Computed values

hexagonal LuFrO2 (P6_3/mmc) by HSE03+SOC -> volume of the unit cell (Z = 2) 147.5 Å³, volume per atom 18.43 Å³
monoclinic BeMgNaF5 (C2/c) by DFT-r2SCAN -> unit cell volume (Z = 4) 356.5 Å³
hexagonal Al3IrMg2 (P6_3/mmc) by DFT-PBEsol -> volume of the conventional unit cell 199.0 Å³, number of atoms in the cell 12
monoclinic ThAg2K2S4 (C2/m) by PET-OMat-S (machine-learned potential) -> cell volume V (Z = 2) 462.9 Å³
La2CdSe4 (I-42d) by r2SCAN+rVV10 -> unit cell volume (Z = 4) 730.8 Å³, volume per atom 26.10 Å³
B1 YC by DFT-r2SCAN -> volume of the unit cell (8 atoms) 131.6 Å³
Li2Fe5S8 (P-4) by r2SCAN+rVV10 -> unit-cell volume (15 atoms) 295.9 Å³
orthorhombic AlZr5Sc2 (Amm2) by DFT-r2SCAN -> unit cell volume 361.6 Å³, number of formula units Z 2